DFT results

compound & symmetry & case & theory & calculated band gap [eV] \\
\hline
bismuth scandium oxide & R3c & on the lattice of BiGaO3 & HSE06 & 4.11 \\
Ga2 In1 N3 & Imm2 & +2% biaxial strain in the (100) plane & GAM & 0.34 \\
TiRe3S6Te2 & P3m1 & - & PBEsol & 0.00 \\
O6 W1 Zn1 Zr1 & Pbcn & - & r2SCANh & 4.65 \\